r2SCAN+rVV10 gives NbBi₂Sb in P4/nmm, tetragonal (remark: the magnetic order is undecided) a net magnetic moment of 0.39 μB per formula unit.
DFT-r2SCAN gives RhAsSe in P2₁3, cubic a total magnetic moment of 0.00 μB per formula unit.